{"formula": "Ga4TeSe2S", "sg": "P3m1, #156", "xc": "SevenNet-l3i5+D3(BJ) (machine-learned potential)", "volume of the unit cell [Å³]": 203.5, "number of atoms in the cell": 8, "volume per atom [Å³]": 25.44}
{"formula": "BiSnInAg3", "sg": "R3, #146", "xc": "DFT-r2SCAN", "unit-cell volume (hexagonal axes) [Å³]": 408.5, "number of atoms in the cell": 18, "volume per atom [Å³]": 22.69}
{"formula": "SnCu2Au", "sg": "P-6m2, #187", "xc": "DFT (LDA)", "unit cell volume (4 atoms) [Å³]": 66.81}
{"formula": "Zr8Zn4InGa3", "sg": "Immm", "xc": "DFT-r2SCAN", "unit cell volume (32 atoms) [Å³]": 604.4, "volume per atom [Å³]": 18.89}
{"formula": "RbBiTe2", "sg": "R-3m", "xc": "DFT-r2SCAN", "conventional cell volume (hexagonal axes) [Å³]": 470.3, "number of atoms in the cell": 12}
{"formula": "Al5Ti", "sg": "P6_322, #182", "xc": "DFT-r2SCAN", "unit-cell volume (12 atoms) [Å³]": 191.5}
{"formula": "Ga2Sr8P", "sg": "C2/m, #12", "xc": "DFT-r2SCAN", "volume of the conventional unit cell (Z = 2) [Å³]": 954.1, "volume per atom [Å³]": 43.37}
{"formula": "PbSnS2", "sg": "P4/mmm, #123", "xc": "DFT-PBE", "unit-cell volume (4 atoms) [Å³]": 104.5}
{"formula": "Ti2RuO7", "sg": "P21/c", "xc": "r²SCAN+rVV10", "volume of the unit cell [Å³]": 857.6, "number of atoms in the cell": 80}
{"formula": "NbLi7O6", "sg": "R3, #146", "xc": "PET-OMat-S (machine-learned potential)", "unit-cell volume (hexagonal axes, 42 atoms) [Å³]": 398.4}
{"formula": "CrCuO4", "sg": "Cmcm, #63", "xc": "DFT-r2SCAN", "remark": "doubtful: this method may have relaxed the cell to another structure than the given one", "unit cell volume [Å³]": 278.8, "number of atoms in the cell": 24, "volume per atom [Å³]": 11.62}
{"formula": "Pd4BaSbAs2", "sg": "P4/mmm, #123", "xc": "DFT-r2SCAN", "unit cell volume [Å³]": 164.3, "number of atoms in the cell": 8}